Simulation summary

According to r2SCAN with HSE06 band edges, an oxygen self-interstitial (O_i) in Mg3TeO6 (#146) has an emission FWHM at 300 K for electron capture in charge state +1 of 0.73 eV.
At the r2SCAN+rVV10 level, Rb2GeOSe2 (C2/m) shows a hole effective mass along the b axis of 1.4 mₑ, a hole effective mass at 3° from the c axis of 3.9 mₑ and a mh* (3° from a*) of 5.5 mₑ.
At the DFT (r2SCAN) level, Pd5Ag5Au2 (#12) shows a shear modulus of elasticity of 43.4 GPa, a modulus of elasticity in tension of 118 GPa, a Poisson ratio (ν) of 0.36, a density ρ of 12.5 g/cm3, a bulk modulus of elasticity of 143 GPa and a universal anisotropy index (5G_V/GR + KV/KR − 6) of 1.1.
At the DFT (r2SCAN) level, Nb3Si2 (#127) shows a density ρ of 7.01 g/cm3, a cohesive energy of the solid of 6.43 eV per atom and a DOS(EF) of 0.658 per eV per atom.
According to DFT (r2SCAN), Hf2IrAl3 (#194) has a magnitude of the Hf spin magnetic moment with spin-orbit coupling of 0.25 μB and a net spin magnetisation including spin-orbit coupling of 0.95 μB per formula unit.
According to r2SCAN+U, InAlCrF6 (#5) has an electron band mass of 11.00 mₑ.
At the r2SCAN+rVV10 with HSE06 band edges level, manganese replacing mercury (Mn_Hg) in BaHgSe2 (#26) (Wyckoff site 2b, x = 0.5, y = 0.14, z = 0.51) shows an unpaired electron number in the q = +1 state of 4 and an unpaired electron number in the q = 0 state of 5.
According to DFT (r2SCAN), Sc12Ni6Bi (Im-3) has an interband contribution to ε2 at 0.5 eV of 28, an interband contribution to ε2 at 0.75 eV of 50, an interband contribution to ε2 at 1 eV of 36, an interband contribution to ε2 at 1.25 eV of 34, an interband contribution to ε2 at 1.5 eV of 21 and an interband contribution to ε2 at 2 eV of 23.
At the MACE-MPA-0 (machine-learned potential) level, Hg2Zn3Se4Te (#160) shows a softest optical mode frequency at q = 0 (negative if unstable) of 18.07 cm⁻¹.
According to DFT (r2SCAN), V3AuC2 (#194) has an intraband plasma frequency of 3.74 eV, an rms band velocity at the Fermi level of 2.78 ×10⁵ m/s, a bulk resistivity × electron mean free path of 10.5 ×10⁻¹⁶ Ω m², a minimum plasma frequency of 3.68 eV, a maximum Drude plasma frequency of 3.77 eV and a resistivity scaling figure of merit ρλ for the best axis of 10.4 ×10⁻¹⁶ Ω m².
According to r2SCAN+rVV10, PtH2Cl6 (#15) has an electron mass 3° off the c-axis of 11 mₑ and a me* (3° from a*) of 47 mₑ.
According to PBEsol+DMFT, ScWCo (#74) has a long-time d-shell moment in the paramagnet (maximum over sites) of 0.135 μB, a largest instantaneous d-shell moment m_inst of 1.461 μB and a quasiparticle mass renormalisation of 1.143.
At the r2SCAN+rVV10 with HSE06 band edges level, a cubic Rb2Se (111)/trigonal HfSe2 (0001) heterostructure shows a valence band offset (Rb2Se relative to HfSe2) of 0.43 eV and a conduction band offset (Rb2Se relative to HfSe2) of 2.06 eV.
At the DFT (r2SCAN) level, Sr5Si2Bi (#140) shows a hull distance of 0.0 meV per atom, a cohesive energy of the solid of 3.29 eV per atom, a density ρ of 4.29 g/cm3 and a DFT+SOC formation energy of -0.706 eV per atom.
At the DFT (r2SCAN) level, Ra2PbO4 (#139) shows a specific heat at constant volume at 298 K of 0.215 J/(g K).
At the DFT (r2SCAN) level, La3YV4O16 (#21) shows a phonon contribution to the Helmholtz free energy (T = 50 K) of 69 meV per atom, a phonon contribution to the Helmholtz free energy (T = 100 K) of 67 meV per atom, a phonon contribution to the Helmholtz free energy (T = 200 K) of 57 meV per atom, a phonon contribution to the Helmholtz free energy (T = 298 K) of 39 meV per atom, a phonon contribution to the Helmholtz free energy (T = 600 K) of -51 meV per atom and a phonon contribution to the Helmholtz free energy (T = 1000 K) of -225 meV per atom.
At the r2SCAN with HSE06 band edges level, a beryllium self-interstitial (Be_i) in ZnBe3Se4 (#215) (in the growth regime where the defect forms most readily) shows a formation energy at the VBM for charge state +2 of -0.75 eV, a formation energy at the VBM for charge state +1 of 2.23 eV, a formation energy at the VBM for charge state -1 of 7.46 eV and a formation energy at the VBM for charge state -2 of 10.54 eV.
At the r2SCAN+rVV10 level, KCrSnTe3 (#11) shows a volume of 32.3 Å³ per atom.
According to hybrid DFT (HSE06), carbon in an interstitial position (C_i) in amorphous Sr20Ti20O60 (mean across sites) (remark: this method failed its lab check; a learned potential made the glass) has a trap level Et − Ev (4+/3+) of 3.30 eV, a trap depth Ec − Et (4+/3+) of 1.51 eV, a trap level Et − Ev (3+/2+) of 2.19 eV, a trap depth Ec − Et (3+/2+) of 2.62 eV, a trap level Et − Ev (2+/1+) of 3.76 eV and a trap depth Ec − Et (2+/1+) of 1.04 eV.
At the DFT (r2SCAN) level, Ag2Cr3TaS8 (P2221) shows a calculated bandgap energy of 0.00 eV.
According to DFT (r2SCAN), Sc8Ag2Sn (C2/m) has a DOS at the Fermi level (SOC included) of 0.62 per eV per atom.
According to hybrid DFT (HSE06), MgIn2Te4 (#82) has a calculated direct band gap of 2.05 eV, a calculated SOC-corrected band gap of 1.74 eV, a density ρ of 5.02 g/cm3 and a signed distance to the hull of all other phases (positive above) of -13 meV per atom. Experiment gives MgIn2Te4 (β-Cu2HgI4 type, I-42m) a density of 5.39 g/cm³.
According to r2SCAN + spin-orbit coupling, C6H3CsN2O6 (#2) (remark: The holes are so heavy that they may hop rather than move in bands, which the calculation assumes) has a Seebeck coefficient S of the undoped material in its most conductive direction at 900 K of -764 μV K⁻¹, an intrinsic Seebeck coefficient along the second most conductive axis at 900 K of 731 μV K⁻¹ and an undoped Seebeck coefficient along the third-best conducting direction at 900 K of -135 μV K⁻¹.
According to DFT (r2SCAN), Sc8Ge3PTe4 (#166) has an unscreened Drude plasma frequency ħω_p of 2.69 eV, a minimum unscreened plasma energy over polarizations of 2.39 eV, a lowest bulk plasmon energy of 0.63 eV, an optical transparency window width ΔE above the plasmon of 0.00 eV, a solar absorptance αs (opaque) of 58 % and a visible light transmittance of a 10 nm film of 36 %.